HfPt6Sc (space group P6_3/mmc); PBE; conventional cell volume 260.8 Å³; number of atoms in the cell 16
Cu3AsTe4 (space group I-42m); vdW-DF-cx; conventional cell volume (16 atoms) 420.2 Å³
MgN2Sn (space group I-42d); r2SCAN; conventional cell volume (Z = 4) 223.2 Å³
Sb2Ta (space group C2/m); r2SCAN; conventional cell volume 272.9 Å³; number of atoms in the cell 12
GaPtSr (space group Pnma); r2SCAN; conventional cell volume (Z = 4) 262.6 Å³
Al4Co6CuNi (space group I4/mmm); HSE12s (remark: doubtful: the cell isn't fully relaxed); conventional cell volume (24 atoms) 304.7 Å³; volume per atom 12.69 Å³
Al2O6SrTi (space group R32); LAK; conventional cell volume (hexagonal axes, 30 atoms) 307.9 Å³
GaIn3N5Sc (space group R3m); HSE06; conventional cell volume (hexagonal axes) 432.6 Å³; number of formula units Z 3; volume per atom 14.42 Å³
9R-BaGeO3 (space group R-3m); SevenNet-0 (machine-learned potential); conventional cell volume (hexagonal axes, 45 atoms) 616.1 Å³
LiORb (space group Pnma); r2SCAN; conventional cell volume (Z = 4) 202.4 Å³
CaCd3O4 (space group Cmmm); r2SCAN; conventional cell volume (Z = 2) 210.9 Å³; volume per atom 13.18 Å³
Ca6MgAg5 (space group P2/m); r2SCAN; conventional cell volume 311.0 Å³; number of atoms in the cell 12
N2ScY (space group P4/mmm); WC; conventional cell volume (Z = 1) 51.68 Å³; volume per atom 12.92 Å³
Cu2In3Sn (space group Cmmm); PBEsol; conventional cell volume (12 atoms) 246.3 Å³
Se4SnZn2 (space group I-4); HSE06; conventional cell volume 363.6 Å³; number of atoms in the cell 14; volume per atom 25.97 Å³
TiMo2Nb3C3 (space group R3); HSE06; conventional cell volume (hexagonal axes, Z = 3) 353.7 Å³; volume per atom 13.10 Å³
AlMo2 (space group I4/mcm); r2SCAN; conventional cell volume 184.0 Å³; number of atoms in the cell 12
BaBi2Ta2O9 (space group I4/mmm); PBEsol; conventional cell volume 380.2 Å³; number of formula units Z 2
Hg2SSe (space group I-42d); r²SCAN+rVV10; conventional cell volume 435.7 Å³; number of atoms in the cell 16
InRh3 (space group Pm-3m); vdW-DF; conventional cell volume 65.58 Å³; number of formula units Z 1; volume per atom 16.40 Å³
O8PdPtRu2 (space group Immm); SevenNet-0 (machine-learned potential); conventional cell volume 265.3 Å³; number of formula units Z 2
Mo2ReS5Se (space group P3m1); PBE+D3(BJ); conventional cell volume 158.1 Å³; number of formula units Z 1; volume per atom 17.57 Å³
Ag (space group Fm-3m); GFN1-xTB (tight binding); conventional cell volume 75.63 Å³; number of atoms in the cell 4; volume per atom 18.91 Å³
PdSb2Ti6 (space group P-62m); r2SCAN; conventional cell volume (Z = 1) 162.1 Å³
AlCu2NiS4 (space group Pc); r2SCAN; conventional cell volume (16 atoms) 286.1 Å³; volume per atom 17.88 Å³
KBiO3 (space group R-3); HSE06; conventional cell volume (hexagonal axes) 511.5 Å³; number of atoms in the cell 30; volume per atom 17.05 Å³
Ag2GePbSr (space group Imm2); PBEsol; conventional cell volume (10 atoms) 236.1 Å³; volume per atom 23.61 Å³
F6HgRbZn (space group F-43m); r2SCAN; conventional cell volume 581.0 Å³; number of formula units Z 4
Co4Si4Ti3Zr (space group I4mm); r2SCAN; conventional cell volume (24 atoms) 326.7 Å³
BaBi6Sr (space group P4/mmm); PBEsol; conventional cell volume 255.1 Å³; number of formula units Z 1; volume per atom 31.89 Å³
AcNbO4 (space group I-4); r²SCAN+rVV10; conventional cell volume 911.4 Å³; number of formula units Z 10
AuIn2 (space group I4/mcm); r2SCAN; conventional cell volume (Z = 4) 266.7 Å³